Simulation summary

Calculations on Ba3Si2N4 (Imma) with r²SCAN yield a unscreened plasma energy of free electrons of 1.99 eV, a least unscreened plasma energy over polarisations of 0.69 eV, a lowest plasmon of 1.68 eV, a width of clear window above plasmon of 0.00 eV, a sunlight absorbed by an opaque piece of 72 % and a daylight through a 10 nm film of 82 %.
With r²SCAN, we obtain for filled skutterudite Ru₄BaP₁₂ a bulk modulus of 164 GPa.
With r²SCAN, we obtain for Au6In (P4/mmm) a volume of 19 Å³ per atom.
Calculations on In2S3 (P61) (at 300 K) with r2SCAN+rVV10 yield a cubic forces at classical thermal displacements percent of harmonic of 19, a four phonon percent of heat carrying phonons scattering of 9 and a tunnelling percent of conductivity of 8.
With r2SCAN+rVV10 with HSE06 band edges, we obtain for a carbon atom occupying an arsenic lattice site in K₃BAs₂ (No. 15) (in the growth that favours it most) (remark: further charges may be stable) a formation energy with Fermi level at valence band top (charge 0) of 2.24 eV and a formation energy with Fermi level at valence band top (charge -1) of 3.59 eV.
With r2SCAN+rVV10, we obtain for Mn5Si3-type Y₅Si₃(0001)/InSe(0001) [P6₃/mmc] (remark: this method failed a lab check: work of separation) a work of separation of 2.16 J/m².
Calculations on a ZrSrPI(11-20) slab (No. 160) (4.0 Å film) with r²SCAN yield a surface ionization energy of 2.6 eV.
Calculations on RuTaN (No. 129) with PBEsol yield a bulk modulus of 320 GPa.
With MACE-MPA-0 (machine-learned potential), we obtain for AlInO₃ (No. 161) (on the lattice of BiAlO3) a shear modulus (Hill average) of 62.82 GPa, a Young's modulus (Hill average) of 157.3 GPa, an elastic constant C11 of 232.2 GPa, an elastic constant C12 of 91.01 GPa, an elastic constant C13 of 35.83 GPa and an elastic constant C33 of 183.5 GPa.
Calculations on SnNi₂Tm₂ (No. 127) with r²SCAN yield a colour CIELAB (L*) of 79, a colour CIELAB (a*) of 2, a colour CIELAB (b*) of 3 and a colour CIELAB (C*) of 4.
With r2SCAN+rVV10, we obtain for TaHPo₂ (No. 160) a hole mass (in the ab plane) of 0.51 m_e and a hole mass (along c) of 3.2 m_e.
With r²SCAN, we obtain for Ga₂Zn₂Au₂Sc (No. 166) a width of hyperbolic range of 0.00 eV and a mean interband ε2 from 800 to 2500 nm of 33.
Calculations on p-type transport in TmTlSe₂ (No. 166) with HSE06 yield a Seebeck coefficient at 300 K (doping 1e+18 per cm³) of 334 μV/K, a Seebeck coefficient at 300 K (doping 1e+19 per cm³) of 153 μV/K and a Seebeck coefficient at 300 K (doping 1e+20 per cm³) of 43 μV/K.
Calculations on Li2CdSiO4 (Pmn21) with r²SCAN yield a strongest Raman line of 323 cm-1, a strongest Raman line percent of area of 27, a strongest Raman line efficiency of 45 ×10⁻⁹ per cm per sr, a total Raman efficiency of 170 ×10⁻⁹ per cm per sr and a mean electronic permittivity of 3.05.
With HSE06, we obtain for ZnIn2SnAs4 (I-42m) a computed smallest direct gap of 0.504 eV.
Calculations on ScCuS₂ (No. 12) with r²SCAN yield a mean phonon frequency (Cu) of 119 cm-1, a mean phonon frequency (Sc) of 203 cm-1 and a mean phonon frequency (S) of 258 cm-1.
With r²SCAN, we obtain for Fe6Rh3N (R-3m) a field gradient Vzz (Rh) of -1.86 ×10²¹ V/m² and a field gradient's asymmetry (Rh) of 0.76.
Calculations on Mn₄NiN₅ (No. 87) with r²SCAN yield a largest atomic moment of 3.21 μB, a magnetisation of 0.00 T, a size of the spin polarisation at Fermi level of 0.00 % and a lead of parallel spins over the best other order of -113 meV per magnetic atom.
Calculations on an arsenic-site vacancy in CuAu-ordered Ga₂AsP with r2SCAN with HSE06 band edges yield a zero phonon line (electron capture at charge +1) of 1.03 eV, a relaxation energy (electron capture at charge +1) of 0.38 eV, a mean phonon energy (electron capture at charge +1) of 15 meV, a lower bound on the Huang Rhys factor (electron capture at charge +1) of 26.4, a classical barrier to nonradiative capture (electron capture at charge +1) of 0.27 eV and an emission peak if radiative (electron capture at charge +1) of 0.65 eV.
Calculations on KNa2AlP2 (Ibam) with r2SCAN+rVV10 yield a volume of 25 Å³ per atom.
Calculations on a defect pair of a carbon atom occupying an oxygen lattice site and a molybdenum atom occupying an indium lattice site in bixbyite diindium trioxide with r²SCAN (remark: a level of C_O–Mo_In may be missing; at or just beyond a band edge in HSE06) yield a transition level above valence band (+1/0) of 2.27 eV.
With r2SCAN+U, we obtain for MoCuF₆ (No. 139) a hole mass (in the ab plane) of 10 m_e and a hole mass (along c) of 3.1 m_e.
Calculations on Mn₂Mo (No. 194) with r²SCAN (remark: metallic, and in good metals electrons carry most of the heat) yield a bulk over shear modulus of 1.04, a longitudinal sound speed of 5.36 km/s, a transverse sound speed of 3.48 km/s, a mean sound speed of 3.81 km/s, a Debye temperature of 477 K and a minimum lattice thermal conductivity of 1.2 W/(m K).
With r²SCAN, we obtain for Sn₃ZnIr₄La₂ (No. 115) a permittivity at 633 nm (ε1) of 0.74 and a permittivity at 633 nm (ε2) of 21.
Calculations on Fe₂MoV (No. 123) with r²SCAN yield a site moments (V) of -1.30 μB, a site moments (Mo) of -0.09 μB and a site moments (Fe) of 2.59 μB.
With r²SCAN, we obtain for CuYSe₂ (No. 12) a volume of 23 Å³ per atom.
Calculations on PdSrF₅ (No. 15) with r2SCAN and HSE06 yield an electronic permittivity of 2.71, an ionic permittivity of 2.84, a refractive index of 1.65, a birefringence of 0.302, a reflectance below the gap of 0.060 and an electronic polarisability of 10.3 Å³ per formula unit.
With PET-OMat-S (machine-learned potential), we obtain for a FeLa₃C₃(001) slab (No. 63) (8.2 Å film) a surface energy of 0.7 J/m².
With PET-OMat-S (machine-learned potential), we obtain for AlGaCuAu (No. 216) an energy of formation of -0.1 eV per atom.
With HSE06 with spin–orbit coupling, we obtain for holes in BaLu2O4 (Fd-3m) a Seebeck coefficient at 600 K (doping 1e+18 per cm³) of 773 μV/K, a Seebeck coefficient at 600 K (doping 1e+19 per cm³) of 574 μV/K, a Seebeck coefficient at 600 K (doping 1e+20 per cm³) of 376 μV/K and a Seebeck coefficient at 600 K (doping 1e+21 per cm³) of 182 μV/K.
With r²SCAN, we obtain for trilithium heptaphosphide (No. 19) a rms displacement along one axis at 298 K (Li) of 0.173 Å and a rms displacement along one axis at 298 K (P) of 0.130 Å.
Calculations on CuBa₂O₃ (No. 71) with r2SCANh yield a volume of 17 Å³ per atom.